Calculated properties

Formula	Space group	Case	Method	Remark	Result
KLiPO3F·H2O	P21/c	-	DFT (r2SCAN)	without LO-TO splitting	top zone-centre optical mode 3462 cm-1
Cd3BeS4	P-43m	substitutional lithium on the beryllium site, in the growth that favours it most	r2SCAN with HSE06 band edges	further charges may be stable	defect formation energy at the valence band maximum (q = +1) 0.83 eV; defect formation energy at the valence band maximum (q = -1) 1.40 eV
BaY2Si2O7F2	P-1	small hole polaron	DFT (r2SCAN)	-	stabilisation energy of the self-trapped state 0.94 eV; Et − Ev 2.25 eV; energy cost of the lattice distortion 1.31 eV; migration barrier 0.35 eV
CdB12H12	Cc	-	r2SCAN+rVV10	-	conduction-band effective mass 3.30 m_0
SnC	P3m1	+2.4% biaxial strain in the (0001) plane	hybrid DFT (HSE06)	-	computed smallest valence-to-conduction band gap at the same k-point 1.297 eV
La2CuScS5	Cmc21	-	DFT (r2SCAN)	-	energy offset between the first and second valence bands 0.19 eV
BaAs2P	C2/m	-	r2SCAN and r2SCAN+rVV10	-	electronic contribution to the dielectric constant 10.0; ε0 − ε∞ 4.61; optical index n 3.17; linear birefringence 0.223; reflectance in the transparent region below the gap 0.270; electronic polarizability volume 19.1 Å³ per formula unit
LiCuGa2Se4	I-42m	-	DFT-PBEsol	-	lowest q = 0 optical phonon frequency ν_opt (minus sign if imaginary) 66.20 cm-1
Pd(IO3)2	Pbca	-	DFT-PBE	-	formation enthalpy -0.27 eV atom⁻¹
YTa3N6	P21/m	-	DFT (r2SCAN)	-	nearest-neighbour bond length d(Ta–N) 2.00 angstrom; nearest-neighbour bond length d(Y–N) 2.40 angstrom
Li3Pu2Cl8	P-1	-	DFT (r2SCAN)	-	hull distance 58 meV per atom; cohesive energy of the solid 3.89 eV atom⁻¹; crystal density 4.20 g/cc; heat of formation with spin-orbit effects included -2.187 eV atom⁻¹
Y3MgAgAu2Ga2	Amm2	-	DFT (r2SCAN)	-	average volume per atom 21.4 A^3/atom
LaMo2Ge2C	P4/mmm	-	PET-OMAD-S (machine-learned potential)	without LO-TO splitting	top zone-centre optical mode 558 cm-1
SbKrF7	P21/c	-	r2SCAN+rVV10	-	formation enthalpy -1.71 eV atom⁻¹
Zr3Pd4Bi4	I-42m	p-type transport	HSE06+SOC	-	peak relaxation-time-normalized power factor at 300 K with S at least 100 μV K⁻¹ in absolute value 12 ×10¹⁰ W/(m K² s)
a-Zr0.5Nb0.35Ti0.15O2.17	-	-	r2SCAN+rVV10	a learned potential made the glass	volumetric mass density 5.03 g/cc